Simulation summary

Within r²SCAN+rVV10, ScGeTe3 (P21/m) is found to have a volume of the conventional unit cell of 298.1 Å³ and a number of formula units Z of 2.

hexagonal Lu₅In₃ (P6₃/mcm) was studied in DFT (r2SCAN), where its volume of the conventional unit cell (16 atoms) equals 432.8 Å³.

orthorhombic Zn₇HgSe₆Te₂ (Amm2) was studied in Stillinger-Weber (force field), where its volume of the conventional unit cell (32 atoms) equals 796.4 Å³.

Within DFT (r2SCAN), monoclinic CaTh₂CuAs₃Te (C2) is found to have a volume of the conventional unit cell (Z = 4) of 795.8 Å³ and a volume per atom of 24.87 Å³.

orthorhombic Na₂SnGeP₂ (Pmc2₁) was studied in r²SCAN+rVV10, where its volume of the conventional unit cell equals 278.0 Å³ and its number of formula units Z equals 2.

Within DFT (r2SCAN), orthorhombic VCr₂Fe₆ (Immm) (remark: doubtful) is found to have a volume of the conventional unit cell (18 atoms) of 217.4 Å³.

Within DFT (LDA), orthorhombic Cs₄Mg₂Cd₂As₃P (Fmm2) is found to have a volume of the conventional unit cell of 1351 Å³ and a number of formula units Z of 4.

tetragonal Ca₂In (I4/mmm) was studied in DFT (r2SCAN), where its volume of the conventional unit cell equals 199.5 Å³ and its number of formula units Z equals 2.

Within DFT (PBE), hexagonal tungsten disilicide is found to have a volume of the conventional unit cell (9 atoms) of 122.6 Å³.

tetragonal TiRh was studied in r²SCAN+rVV10, where its volume of the conventional unit cell equals 29.22 Å³ and its number of atoms in the cell equals 2.

tetragonal Ag₃Cu₃N₂ (P4̄m2) was studied in DFT (PBE), where its volume of the conventional unit cell equals 136.6 Å³, its number of atoms in the cell equals 8 and its volume per atom equals 17.08 Å³.

Within DFT (PBEsol), monoclinic Ni₃Te₄ (C2/m) is found to have a volume of the conventional unit cell of 274.2 Å³ and a number of formula units Z of 2.

tetragonal PdPt₂AgB (P4/mmm) was studied in DFT (r2SCAN), where its volume of the conventional unit cell (Z = 1) equals 72.85 Å³.

MnRu2As (Fm-3m) was studied in PET-OMat-S (machine-learned potential), where its volume of the conventional unit cell equals 220.7 Å³ and its number of atoms in the cell equals 16.

Within HSE12, tetragonal Cu₄Si (I4/m) is found to have a volume of the conventional unit cell (Z = 2) of 119.8 Å³.

tetragonal barium titanate was studied in rigid-ion Morse (force field) (remark: doubtful), where its volume of the conventional unit cell (5 atoms) equals 64.12 Å³.

hexagonal WOTe (P6̄m2) was studied in rev-vdW-DF2, where its volume of the conventional unit cell (Z = 2) equals 104.3 Å³.

Within DFT (r2SCAN), tetragonal Yb₄As₂O (I4/mmm) is found to have a volume of the conventional unit cell of 307.0 Å³ and a number of formula units Z of 2.

Within PET-OMat-S (machine-learned potential), fluorite-type Al2Cu (Fm-3m) is found to have a volume of the conventional unit cell of 192.3 Å³ and a number of formula units Z of 4.

Within hybrid DFT (HSE06), orthorhombic MnCu₂Ge (Cmcm) is found to have a volume of the conventional unit cell of 222.7 Å³ and a number of atoms in the cell of 16.

Within SevenNet-l3i5 (machine-learned potential), monoclinic Mn₃FeCo₄P₄ (Pm) is found to have a volume of the conventional unit cell (12 atoms) of 134.4 Å³ and a volume per atom of 11.20 Å³.

monoclinic Na₃HF₂ (C2/m) was studied in DFT (PBE), where its volume of the conventional unit cell (24 atoms) equals 318.5 Å³.

monoclinic PtCo₂NiSi₄ (Pm) was studied in MACE-MPA-0 (machine-learned potential), where its volume of the conventional unit cell (Z = 1) equals 101.4 Å³ and its volume per atom equals 12.67 Å³.

Within DFT (PBEsol), triclinic Zr₈ZnCd₃O₂ (P1) is found to have a volume of the conventional unit cell (14 atoms) of 257.8 Å³.